DFT results

formula & symmetry & theory & computed bandgap energy [eV] \\
\hline
InIrO4 & P2_1/c & HSE06 & 0.87 \\
PbGa2O5 & Cmcm & r2SCANh & 2.18 \\